Computed values

| compound | symmetry | method | result |
|---|---|---|---|
| Mg₂PtNpO₈ | No. 65 | r2SCAN meta-GGA | mean Bader charge (Mg) 1.77 e; mean Bader charge (Pt) 2.00 e; mean Bader charge (Np) 2.84 e; mean Bader charge (O) -1.05 e |
| Mn₅Ge₃B | No. 193 | r2SCAN meta-GGA | mean Bader charge (Mn) 0.54 e; mean Bader charge (Ge) -0.64 e; mean Bader charge (B) -0.81 e |
| Ca₂YTaO₆ | No. 7 | r2SCAN meta-GGA | mean Bader charge (Ca) 1.59 e; mean Bader charge (Y) 2.23 e; mean Bader charge (Ta) 3.00 e; mean Bader charge (O) -1.40 e |
| LaAg2 | P6/mmm | r2SCAN meta-GGA | mean Bader charge (La) 1.47 e; mean Bader charge (Ag) -0.74 e |
| Mg₂Sc₃VS₈ | No. 166 | r2SCAN meta-GGA | mean Bader charge (Mg) 1.68 e; mean Bader charge (Sc) 1.90 e; mean Bader charge (V) 1.60 e; mean Bader charge (S) -1.33 e |
| Pd₇GeAs₂ | No. 139 | r2SCAN meta-GGA | mean Bader charge (Pd) -0.10 e; mean Bader charge (Ge) 0.44 e; mean Bader charge (As) 0.13 e |
| Ce₃TaO₆Br₃ | No. 176 | r²SCAN+U | mean Bader charge (Ce) 2.26 e; mean Bader charge (Ta) 2.96 e; mean Bader charge (O) -1.28 e; mean Bader charge (Br) -0.68 e |
| Ba₆Au₂NS | No. 14 | r²SCAN+rVV10 | mean Bader charge (Ba) 1.13 e; mean Bader charge (Au) -1.71 e; mean Bader charge (N) -1.87 e; mean Bader charge (S) -1.50 e |
| Fe2Ta2O7 | C2/m | r²SCAN+U | mean Bader charge (Fe) 1.53 e; mean Bader charge (Ta) 2.92 e; mean Bader charge (O) -1.27 e |
| SrMg₉Zn₂ | No. 141 | r2SCAN meta-GGA | mean Bader charge (Sr) 1.29 e; mean Bader charge (Zn) -3.99 e |
| Ag₂HgSCl₂ | No. 36 | r²SCAN+rVV10 | mean Bader charge (Ag) 0.55 e; mean Bader charge (Hg) 0.63 e; mean Bader charge (S) -0.49 e; mean Bader charge (Cl) -0.62 e |
| KEuSiS₄ | No. 4 | r2SCAN meta-GGA | mean Bader charge (K) 0.86 e; mean Bader charge (Eu) 1.80 e; mean Bader charge (Si) 2.71 e; mean Bader charge (S) -1.34 e |
| NaNi₄S₂ | No. 65 | r2SCAN meta-GGA | mean Bader charge (Na) 0.88 e; mean Bader charge (Ni) 0.21 e; mean Bader charge (S) -0.87 e |
| AgMn(PO₄)₂ | No. 2 | r²SCAN+U | mean Bader charge (Ag) 1.04 e; mean Bader charge (Mn) 2.15 e; mean Bader charge (P) 3.88 e; mean Bader charge (O) -1.37 e |
| Mg₄Ga₅Sn | No. 123 | r2SCAN meta-GGA | mean Bader charge (Mg) 1.52 e; mean Bader charge (Ga) -1.23 e; mean Bader charge (Sn) 0.06 e |
| Cu₅AuZn₂ | No. 55 | r2SCAN meta-GGA | mean Bader charge (Cu) 0.01 e; mean Bader charge (Au) -0.71 e; mean Bader charge (Zn) 0.33 e |